Simulation summary

## CaCuP4O12 (space group C2/c)
DFT-r2SCAN results
maximal altermagnetic spin-splitting energy: 0.04 eV
mean altermagnetic spin-splitting energy ⟨ΔE⟩: 0.010 eV
energy of the lowest non-altermagnetic order relative to the lowest altermagnetic order: 0.0 meV per magnetic atom

## La2Ti2O3Te2 (space group No. 139)
r²SCAN+U results
maximal altermagnetic spin-splitting energy: 0.96 eV
mean altermagnetic spin-splitting energy ⟨ΔE⟩: 0.387 eV
energy of the lowest non-altermagnetic order relative to the lowest altermagnetic order: 0.0 meV per magnetic atom